Calculated properties

[r2SCAN+rVV10] AgGaSnSe4 in I-4, at 300 K: lattice thermal conductivity = 2.1 W/(m K), isotopically pure lattice thermal conductivity = 2.1 W/(m K), lattice thermal conductivity in 100 nm grains = 1.2 W/(m K), lattice thermal diffusivity = 1.4 mm²/s, isochoric heat capacity = 1.48 MJ/(m³ K), heat capacity weighted anharmonic linewidth percent of frequency = 2.0
[r2SCAN] Lu4Hf3O12 in P-1, at 300 K: lattice thermal conductivity (a) = 5.7 W/(m K), lattice thermal conductivity (b) = 6.4 W/(m K), lattice thermal conductivity (c) = 4.9 W/(m K)
[r2SCAN+U] Ni5O6 in No. 12, at T = 300 K: lattice thermal conductivity = 12 W/(m K), isotopically pure lattice thermal conductivity = 12 W/(m K), lattice thermal conductivity in 100 nm grains = 7.4 W/(m K), lattice thermal diffusivity = 3.6 mm²/s, isochoric heat capacity = 3.35 MJ/(m³ K), heat capacity weighted anharmonic linewidth percent of frequency = 1.5
[r2SCAN] TiCrAgS4 in No. 24, at T = 300 K: lattice thermal conductivity (a) = 2.7 W/(m K), lattice thermal conductivity (b) = 2.3 W/(m K), lattice thermal conductivity (c) = 1.9 W/(m K)
[r2SCAN+rVV10] Y2SeS2 in No. 71, at T = 600 K: lattice thermal conductivity (a) = 4.8 W/(m K), lattice thermal conductivity (b) = 3.8 W/(m K), lattice thermal conductivity (c) = 2.4 W/(m K)
[r2SCAN+U] CrZnAgF6 in No. 163, at T = 300 K: lattice thermal conductivity (a) = 2.0 W/(m K), lattice thermal conductivity (b) = 2.0 W/(m K), lattice thermal conductivity (c) = 0.99 W/(m K)
[r2SCAN+U] NiRhAsO6 in P-31c, at 600 K: lattice thermal conductivity = 6.4 W/(m K), isotopically pure lattice thermal conductivity = 6.4 W/(m K), lattice thermal conductivity in 100 nm grains = 4.8 W/(m K), lattice thermal diffusivity = 1.7 mm²/s, isochoric heat capacity = 3.74 MJ/(m³ K), heat capacity weighted anharmonic linewidth percent of frequency = 2.9
[r2SCAN] Na2O2 in No. 189, at T = 300 K: lattice thermal conductivity = 4.8 W/(m K), isotopically pure lattice thermal conductivity = 4.8 W/(m K), lattice thermal conductivity in 100 nm grains = 3.9 W/(m K), lattice thermal diffusivity = 1.7 mm²/s, isochoric heat capacity = 2.87 MJ/(m³ K), heat capacity weighted anharmonic linewidth percent of frequency = 2.9
[r2SCAN] Na2S2O8 in No. 2, at T = 300 K: lattice thermal conductivity (c) = 1.3 W/(m K)
[r2SCAN] GaBaPO in No. 156, at T = 300 K: lattice thermal conductivity (a) = 5.6 W/(m K), lattice thermal conductivity (b) = 5.6 W/(m K), lattice thermal conductivity (c) = 4.0 W/(m K)
[r2SCAN] ZrMnLa2S6 in No. 14, at T = 300 K: lattice thermal conductivity (a) = 1.4 W/(m K), lattice thermal conductivity (b) = 1.6 W/(m K), lattice thermal conductivity (c) = 1.5 W/(m K)
[r2SCAN+rVV10] NbF4 in I4/mmm, at 300 K: lattice thermal conductivity = 4.4 W/(m K), isotopically pure lattice thermal conductivity = 4.4 W/(m K), lattice thermal conductivity in 100 nm grains = 4.0 W/(m K), lattice thermal diffusivity = 1.7 mm²/s, isochoric heat capacity = 2.62 MJ/(m³ K), heat capacity weighted anharmonic linewidth percent of frequency = 5.4
[r2SCAN] WZr3N6 in No. 36, at T = 300 K: lattice thermal conductivity (a) = 7.1 W/(m K), lattice thermal conductivity (b) = 4.6 W/(m K), lattice thermal conductivity (c) = 7.7 W/(m K)
[r2SCAN] AlAsTe in No. 29, at T = 600 K: lattice thermal conductivity (a) = 2.7 W/(m K), lattice thermal conductivity (b) = 2.2 W/(m K), lattice thermal conductivity (c) = 2.8 W/(m K)
[r2SCAN+rVV10] GaInZnTeSe3 in No. 1, at T = 600 K: lattice thermal conductivity = 2.6 W/(m K), isotopically pure lattice thermal conductivity = 2.6 W/(m K), lattice thermal conductivity in 100 nm grains = 1.7 W/(m K), lattice thermal diffusivity = 1.7 mm²/s, isochoric heat capacity = 1.51 MJ/(m³ K), heat capacity weighted anharmonic linewidth percent of frequency = 2.4
[r2SCAN+rVV10] LiAlP2S6 in C2/c, at 300 K: lattice thermal conductivity = 4.1 W/(m K), isotopically pure lattice thermal conductivity = 4.2 W/(m K), lattice thermal conductivity in 100 nm grains = 3.0 W/(m K), lattice thermal diffusivity = 2.5 mm²/s, isochoric heat capacity = 1.69 MJ/(m³ K), heat capacity weighted anharmonic linewidth percent of frequency = 2.8
[r2SCAN+rVV10] ZnCaSrSb2 in No. 36, at T = 600 K: lattice thermal conductivity = 0.95 W/(m K), isotopically pure lattice thermal conductivity = 0.95 W/(m K), lattice thermal conductivity in 100 nm grains = 0.83 W/(m K), lattice thermal diffusivity = 0.67 mm²/s, isochoric heat capacity = 1.41 MJ/(m³ K), heat capacity weighted anharmonic linewidth percent of frequency = 4.4
[r2SCAN+U] CoNa3O3 in No. 2, at T = 300 K: lattice thermal conductivity (a) = 2.8 W/(m K), lattice thermal conductivity (b) = 3.2 W/(m K), lattice thermal conductivity (c) = 3.0 W/(m K)
[r2SCAN] ZnCdGe2P4 in No. 82, at T = 600 K: lattice thermal conductivity (a) = 8.7 W/(m K), lattice thermal conductivity (b) = 8.7 W/(m K), lattice thermal conductivity (c) = 8.6 W/(m K)
[r2SCAN+rVV10] AmI3 in No. 148, at T = 300 K: lattice thermal conductivity (a) = 0.35 W/(m K), lattice thermal conductivity (b) = 0.35 W/(m K), lattice thermal conductivity (c) = 0.23 W/(m K)
[r2SCAN] beta-HfB2O5, at T = 300 K: lattice thermal conductivity (a) = 14 W/(m K), lattice thermal conductivity (b) = 12 W/(m K), lattice thermal conductivity (c) = 13 W/(m K)
[r2SCAN+rVV10] MgAg2P2S6 in No. 15, at T = 300 K: lattice thermal conductivity = 1.5 W/(m K), isotopically pure lattice thermal conductivity = 1.5 W/(m K), lattice thermal conductivity in 100 nm grains = 1.1 W/(m K), lattice thermal diffusivity = 0.88 mm²/s, isochoric heat capacity = 1.72 MJ/(m³ K), heat capacity weighted anharmonic linewidth percent of frequency = 6.2
[r2SCAN] Ba2SrRuO6 in I4/m, at 300 K: lattice thermal conductivity = 1.0 W/(m K), isotopically pure lattice thermal conductivity = 1.0 W/(m K), lattice thermal conductivity in 100 nm grains = 0.99 W/(m K), lattice thermal diffusivity = 0.46 mm²/s, isochoric heat capacity = 2.25 MJ/(m³ K), heat capacity weighted anharmonic linewidth percent of frequency = 6.7
[r2SCAN] GaSO4F in No. 15, at T = 600 K: lattice thermal conductivity (a) = 3.0 W/(m K), lattice thermal conductivity (b) = 1.5 W/(m K), lattice thermal conductivity (c) = 2.6 W/(m K)